{"compound": "rock-salt LaTe", "space_group": "Fm-3m", "method": "DFT-r2SCAN", "shear modulus [GPa]": 23, "E-modulus [GPa]": 62}
{"compound": "TiNi₄Al₃", "space_group": "P4/mmm, #123", "method": "DFT-r2SCAN", "shear modulus [GPa]": 82.0, "E-modulus [GPa]": 213, "Poisson ratio": 0.30, "crystal density [g/cm3]": 6.21, "hydrostatic bulk modulus [GPa]": 177, "A^U": 1.2}
{"compound": "La₄Ag₂N", "space_group": "C2/m, #12", "method": "DFT-r2SCAN", "shear modulus [GPa]": 17.0, "E-modulus [GPa]": 46.1, "Poisson ratio": 0.36, "crystal density [g/cm3]": 6.89, "hydrostatic bulk modulus [GPa]": 53.2, "A^U": 0.94}
{"compound": "Sc₂TiO₅", "space_group": "Cm, #8", "method": "DFT-r2SCAN", "shear modulus [GPa]": 57, "E-modulus [GPa]": 152}
{"compound": "Y3CoSn3", "space_group": "C2/m", "method": "DFT-r2SCAN", "shear modulus [GPa]": 41.9, "E-modulus [GPa]": 106, "Poisson ratio": 0.26, "crystal density [g/cm3]": 6.54, "hydrostatic bulk modulus [GPa]": 73.4, "A^U": 0.58}
{"compound": "CrF₄", "space_group": "C2/c, #15", "method": "r²SCAN+U+rVV10", "shear modulus [GPa]": 22.5, "E-modulus [GPa]": 52.5, "Poisson ratio": 0.17, "crystal density [g/cm3]": 3.64, "hydrostatic bulk modulus [GPa]": 23.5, "A^U": 2.3, "experiment": "CrF4 (amorphous): density = 2.89 g/cm³"}
{"compound": "ScMg₂Cu", "space_group": "I4/mmm, #139", "method": "DFT-r2SCAN", "shear modulus [GPa]": 31, "E-modulus [GPa]": 80}
{"compound": "TaRu₂", "space_group": "Pnma, #62", "method": "DFT-r2SCAN", "shear modulus [GPa]": 120, "E-modulus [GPa]": 314}